Computed values

compound	space group	case	method	remark	result
EuMgCdTl	#216	-	r2SCAN meta-GGA	-	ratio of absorption cross-section to particle volume for a small sphere suspended in water at wavelengths of 400 to 700 nm 20 μm²/μm³; ratio of absorption cross-section to particle volume for a small sphere suspended in water at wavelengths of 700 to 1350 nm 3.1 μm²/μm³
(C6H10N2)Cl2	P-1	-	r2SCAN+rVV10	-	effective mass of electrons at an angle of 10° to the crystallographic a axis 1.5 m_0; electron effective mass at 17° from the normal to the ac plane 3.8 m_0; electron effective mass along a direction 4° from the reciprocal axis c* 16 m_0
GeSi4C7	#38	-	r2SCAN+rVV10	-	enthalpy of formation 0.98 eV atom⁻¹
ordered GaP0.8Sb0.2	#160	-	PET-OMat-S (machine-learned potential)	-	enthalpy of formation -0.32 eV atom⁻¹
Sr2ZnSbP	Cmc21	-	HSE06+SOC	-	intrinsic electrical conductivity divided by the relaxation time at 300 K 9.9e-06 ×10¹⁸ per Ω m s; intrinsic electrical conductivity divided by the relaxation time at 600 K 0.011 ×10¹⁸ per Ω m s; intrinsic electrical conductivity divided by the relaxation time at 900 K 0.14 ×10¹⁸ per Ω m s
Au4In2Si	#11	-	r2SCAN meta-GGA	-	average Bader volume per Au atom 23.5 Å3; average Bader volume per In atom 19.4 Å3; average Bader volume per Si atom 12.3 Å3
ordered CdSn0.5Si0.5As2 (114)	#82	-	r2SCAN+rVV10	-	surface energy γ 0.80 J m⁻²
RbCuPaTe4	#11	-	r2SCAN+rVV10	-	Fermi-level density of states g(EF) in the presence of SOC 0.25 per eV per atom
TaAlSeCl4	C2	on the lattice of TaGaSeCl4	HSE06 hybrid DFT	-	computed energy band gap 1.37 eV
CaLa	#59	-	r2SCAN meta-GGA	-	net spin moment 0.00 μ_B/atom
CaCdI4	#12	-	r2SCAN shifted to the HSE06 gap+SOC	-	direct absorption edge (α = 1 μm⁻¹) 3.11 eV; computed absorption edge offset above Eg 0.09 eV; direct absorption edge (α = 10 μm⁻¹) 3.87 eV; absorption coefficient at 589 nm from direct transitions 0.00 per μm; ideal solar cell efficiency η (thickness L = 0.5 μm, direct absorption) 3.5 %
PtInS	#31	-	r2SCAN meta-GGA	-	worst-axis resistivity scaling figure of merit ρ0 × λ 63.9 ×10⁻¹⁶ Ω m²
SrMg2PAs	#8	-	r2SCAN meta-GGA	-	a-axis length 7.543 angstrom; b lattice parameter 4.356 angstrom; lattice parameter c 7.338 angstrom; crystal density 3.335 g cm⁻³; avg. NN distance rNN 2.738 angstrom; average distance between Sr and its 6 nearest neighbours 3.175 angstrom
LiTaO2	#194	V(Li) defect, defect formation energy minimized over growth conditions	r2SCAN with HSE06 band edges	-	formation energy E_f of the defect with charge 0 for a Fermi level at the top of the valence band 0.80 eV; formation energy E_f of the defect with charge -1 for a Fermi level at the top of the valence band 0.85 eV
Ga7AlTe3Se5	P3m1	-	rev-vdW-DF2	-	average volume per atom 27.1 Å³ per atom
MgZn5	#65	-	r2SCAN meta-GGA	-	free-carrier plasma energy without interband screening 9.34 eV; lowest of the three principal unscreened plasma energies 8.73 eV; energy of the lowest plasmon mode 11.92 eV; plasmonic quality factor −ε1/ε2 at 633 nm 2.9; fraction of incident sunlight absorbed by an opaque specimen 11 %; visible light transmittance of a 10 nm film 20 %
Ta2W2O11	#166	-	MACE-MPA-0+D3(BJ) (machine-learned potential)	without LO-TO splitting	highest-frequency Γ mode without LO–TO splitting 989 cm^-1
B2 TiCo	Pm-3m	no spin	r2SCAN meta-GGA	-	average volume per atom 12.8 Å³ per atom
Sc2W4Si5	Ibam	-	r2SCAN meta-GGA	-	real dielectric function ε1(633 nm) 11; imaginary part of the dielectric function at 633 nm 22
ZrTi2Co3	P4/mmm	-	r2SCAN meta-GGA	-	worst-axis resistivity scaling figure of merit ρ0 × λ 20.8 ×10⁻¹⁶ Ω m²; degree of transport spin polarisation 50 %
CdC2H3PO3·H2O	#31	-	r2SCAN meta-GGA	-	refractive index na (E ∥ a) 1.615; refractive index for light polarized along the b axis 1.689; n (E ∥ c) 1.717
Ta4CrSi3	#140	-	r2SCAN meta-GGA	-	bulk modulus 206 GPa
GeTe2F12	#58	-	r2SCAN+rVV10	-	enthalpy of formation -2.40 eV atom⁻¹
Ba3Ag3Zn	#12	-	r2SCAN meta-GGA	-	mean Bader charge on barium atoms 1.14 e; mean Bader charge on silver atoms -1.00 e; mean Bader charge on zinc atoms -0.40 e